DFT results

When HfZr2CoRh2Al3 in Amm2, No. 38 is calculated with r²SCAN, the K_0 is 157 GPa.
We ran r²SCAN on Sr2BeGe2O7 in P-421m, No. 113 and found that its K_0 is 101 GPa.
We ran r²SCAN on La5Ga4 in C2/m, No. 12 and found that its K_0 is 40 GPa.
When Ta2V3Ge in P63/mmc, No. 194 is calculated with r²SCAN, the K_0 is 199 GPa.
When ordered Ta0.5Nb0.5As0.5P0.5 in Imm2, No. 44 is calculated with PET-OMat-S (machine-learned potential), the K_0 is 181 GPa.
We ran r²SCAN on Sr2Pd3 in Immm, No. 71 and found that its K_0 is 67 GPa.
We ran r2SCAN+U on Ba2VO(PO4)2 in C2/c, No. 15 and found that its K_0 is 57 GPa.
We ran r²SCAN on Zr2TaRu5Si2 in P4/mbm and found that its K_0 is 235 GPa.